First-principles data

r²SCAN+U+rVV10 run on Sr2NiMoO6 [I4/m], (112) surface finished: surface energy = 1.41 J m⁻²
SevenNet-l3i5 (machine-learned potential) run on SrAuGa [Pnma] finished: lowest optical phonon frequency at Γ (imaginary shown as negative) = 37.20 1/cm
r²SCAN + SOC run on half-Heusler TiPtGe [F-43m] (remark: The undoped crystal's own electrons and holes change the coefficient by 10 μV/K or more up to 10¹⁹ per cm³ at 900 K, and the second set's often at heavier doping and lower temperature too. Those values hang on the gap, and on giving electrons and holes the same relaxation time) finished: S (undoped, 600 K) = -208 uV/K, S (undoped, 900 K) = -53 uV/K
r²SCAN+rVV10 run on Na2MnHf2Te6 [C2/m] finished: formation energy per atom = -0.94 eV atom⁻¹